DFT results

1. MnPt7 (Fm-3m): r2SCAN meta-GGA scattering efficiency of the strongest Raman line 0 ×10⁻⁹ per cm per sr, differential Raman cross section per unit volume summed over all lines 0 ×10⁻⁹ per cm per sr